HfTi4In5 (P4/mmm); r²SCAN; plasma frequency ωp: 2.80 eV; rms Fermi velocity ⟨v_F²⟩^(1/2): 3.49 ×10⁵ m/s; interconnect figure of merit ρλ: 24.7 ×10⁻¹⁶ Ω m²; lowest free-carrier plasma energy: 1.96 eV; max. plasma freq.: 3.14 eV; resistivity × MFP along the best axis: 19.3 ×10⁻¹⁶ Ω m²